Computed values

## Sc3C2 (P3m1)
r2SCAN results
volume of the conventional unit cell (20 atoms): 321.6 Å³

## Ti3Pt3Ge2Si (I-4m2)
PET-OMat-S+D3(BJ) (machine-learned potential) results
volume of the conventional unit cell: 306.9 Å³
number of formula units Z: 2

## ZrIr (Pm-3m)
MACE-MPA-0 (a learned potential that was trained on PBE), at its own relaxed structure and not DFT's results
volume of the conventional unit cell: 36.60 Å³
number of atoms in the cell: 2

## Ga2AlInAsPSb2 (Cm)
SevenNet-l3i5 (machine-learned potential) results
unit-cell volume: 434.2 Å³
number of atoms in the cell: 16

## MoWZr (I4mm)
PBEsol results
unit-cell volume (Z = 2): 103.2 Å³

## GeSb2Se4 (I-4m2)
PBE results
conventional cell volume (Z = 2): 374.1 Å³
volume per atom: 26.72 Å³

## TaLiS3 (R3c)
r2SCAN results
unit cell volume (hexagonal axes): 575.1 Å³
number of formula units Z: 6

## CsRbCa2As2 (P4mm)
PET-MAD-S 1.6 (machine-learned potential) results
cell volume: 216.6 Å³
number of formula units Z: 1

## CsRbGdLuO4 (Pmma)
r2SCAN+rVV10 results
volume of the conventional unit cell (Z = 2): 278.1 Å³
volume per atom: 17.38 Å³

## AuI (P42/ncm)
LDA results
volume of the unit cell: 234.9 Å³
number of formula units Z: 4

## Al6Ni5 (P-3m1)
r2SCAN results
unit cell volume (11 atoms): 138.2 Å³
volume per atom: 12.56 Å³

## AlS2 (P-1)
PET-OMat-S+D3(BJ) (machine-learned potential) results
remark: doubtful: it relaxed to a cell whose proportions differ from the given one's by over 8%
volume of the conventional unit cell: 128.0 Å³
number of atoms in the cell: 6

## Cd2Zn2Se3Te (Pm)
Stillinger-Weber (force field) results
volume of the conventional unit cell: 211.9 Å³
number of formula units Z: 1

## Fe2Cu2AsSb (P4mm)
PET-OMat-S (machine-learned potential) results
conventional cell volume: 89.36 Å³
number of formula units Z: 1

## Cu2Pt8Sb (C2/m)
r2SCAN results
unit cell volume (Z = 2): 333.3 Å³

## BiSb3Te6 (Pm)
LDA results
unit-cell volume (10 atoms): 322.5 Å³